According to PET-OMAD-S (machine-learned potential), InAl2P2As (Cm) has a lowest optical phonon at the zone centre (negative if imaginary) of 72.64 cm⁻¹, a mean linear thermal expansion coefficient at 300 K of 3.339 10⁻⁶/K, a mean Grüneisen parameter at 300 K of 0.450, a heat capacity at constant pressure at 300 K of 131.22 J/(mol K) and an entropy at 298.15 K of 167.70 J/(mol K).
At the DFT-r2SCAN level, Y6Rh5In (Immm) shows an energy above hull of 65 meV/atom, a cohesive energy of 5.31 eV/atom, a states at Fermi level of 0.55 per eV per atom, an unenhanced Sommerfeld coefficient of 15.5 mJ/(mol K²) and a density of 7.67 g/cm³.
At the DFT-r2SCAN level, Ca8Pd5Au (I-4) shows an energy above hull of 66 meV/atom, a cohesive energy of 3.50 eV/atom, a states at Fermi level of 0.42 per eV per atom, an unenhanced Sommerfeld coefficient of 13.7 mJ/(mol K²), a density of 4.99 g/cm³ and a formation energy with spin-orbit coupling of -0.596 eV/atom.
At the PBEsol+DMFT level, the (0001) face of TiCo3 (P63/mmc) (10.3 Å slab) shows an electronic heat capacity coefficient γ of 32.880 mJ/(mol K²).